First-principles data

r2SCAN+D3(BJ) predicts that BaBiAsO<sub>6</sub> (P312, No. 149) has an average electron effective mass of 0.51 mₑ.
r2SCAN+rVV10 predicts that Rb<sub>3</sub>Nd<sub>2</sub>AcS<sub>6</sub> (C2/m, No. 12) has an average electron effective mass of 0.58 mₑ.
r2SCAN gives Na<sub>2</sub>Al(OH)<sub>4</sub>Cl (P4/nmm, No. 129) an average electron effective mass of 0.47 mₑ.
r2SCAN+rVV10 gives ordered W<sub>0.75</sub>Mo<sub>0.25</sub>SeS (P3m1, No. 156) an average electron effective mass of 0.64 mₑ.
r2SCAN predicts that Y<sub>11</sub>Ta<sub>5</sub>O<sub>28</sub> (Pm, No. 6) has an average electron effective mass of 9.80 mₑ.
r2SCAN+rVV10 predicts that CaTmAgTe<sub>3</sub> (P2<sub>1</sub>/m, No. 11) has an average electron effective mass of 0.36 mₑ.
r2SCAN predicts that ordered Cd<sub>0.25</sub>Hg<sub>0.25</sub>Zn<sub>0.5</sub>Te<sub>0.75</sub>Se<sub>0.25</sub> (Cm, No. 8) has an average electron effective mass of 0.07 mₑ.
HSE06 gives Zn<sub>6</sub>Se<sub>5</sub>O (Pm, No. 6) an average electron effective mass of 0.15 mₑ.
r2SCAN+rVV10 predicts that TlRhCl<sub>6</sub> (C2, No. 5) has an average electron effective mass of 2.00 mₑ.
r2SCAN+rVV10 predicts that C<sub>8</sub>H<sub>8</sub>F<sub>6</sub>N<sub>2</sub>O<sub>4</sub>S<sub>2</sub> (Cc, No. 9) has an average electron effective mass of 5.40 mₑ.
r2SCAN gives Sc<sub>2</sub>GeO<sub>5</sub> (C2/c, No. 15) (-2% uniaxial strain along [010]) an average electron effective mass of 1.08 mₑ.
r2SCAN gives Ag<sub>7</sub>Zr<sub>6</sub>F<sub>31</sub> (R-3, No. 148) an average electron effective mass of 0.79 mₑ.
HSE06+D3 predicts that C<sub>6</sub>Br<sub>4</sub>O<sub>6</sub>Ru<sub>2</sub> (C2/m, No. 12) (remark: doubtful) has an average electron effective mass of 3.36 mₑ.
r2SCAN gives MgH<sub>2</sub>Se<sub>2</sub>O<sub>8</sub> (P2<sub>1</sub>/c, No. 14) an average electron effective mass of 0.63 mₑ.
r2SCAN gives Pr<sub>2</sub>O<sub>2</sub>S (P-3m1, No. 164) an average electron effective mass of 0.67 mₑ.
r2SCAN+rVV10 predicts that C<sub>5</sub>H<sub>9</sub>Br<sub>4</sub>FeN<sub>2</sub> (P2<sub>1</sub>, No. 4) has an average electron effective mass of 27.00 mₑ.